compound  symmetry  theory  C_abs/V of a small sphere in water (400–700 nm) [μm²/μm³]  C_abs/V of a small sphere in water (700–1350 nm) [μm²/μm³]
B1 terbium monotelluride  -  r2SCAN+rVV10  31  14
Nb₃Ag  Cmmm  DFT (r2SCAN)  13  3.1
V11Pt  Immm  DFT (r2SCAN)  11  4.0
YIr₂Si₄  Pnma  DFT (r2SCAN)  9.7  7.0
Cu₃Au₃Al₂  Immm  DFT (r2SCAN)  25  2.1
La₃IrAl₃Ge₂  P-62m  DFT (r2SCAN)  10  3.0
YSc2  R-3m  DFT (r2SCAN)  20  5.2
RhCu₅  Cmmm  DFT (r2SCAN)  17  3.8
Ca₂Al  Pnma  DFT (r2SCAN)  32  6.1
CoNi₂Sn₄  C2/m  DFT (r2SCAN)  13  5.3
Y₂CrAuC  P4/mmm  DFT (r2SCAN)  20  7.1
Ca4PdAu  P4/mmm  DFT (r2SCAN)  59  5.2
Sc₂MgP₂  P4/mbm  DFT (r2SCAN)  15  3.5
YbNiIn2  Cmcm  DFT (r2SCAN)  16  6.5
Mg₃PtAu₂Ga₃  P-62m  DFT (r2SCAN)  18  3.0
La₆SnSe₃S₂  C2/m  r2SCAN+rVV10  24  17
Y₅Pt₃  P6₃/mcm  DFT (r2SCAN)  24  5.0
Zr₆PtAs₂  P-62m  DFT (r2SCAN)  15  4.0
ScTiGe₄  Amm2  DFT (r2SCAN)  11  4.0
La₄O₂Se₃  C2/m  DFT (r2SCAN)  8.5  20
LaY₄Sb₅  Immm  r2SCAN+rVV10  12  4.6
CaCuP  P-6m2  DFT (r2SCAN)  8.4  0.83
Sc₄MgPdAl₂  R-3m  DFT (r2SCAN)  20  5.5
LaSnOSe₂  P4/nmm  r2SCAN+rVV10  12  13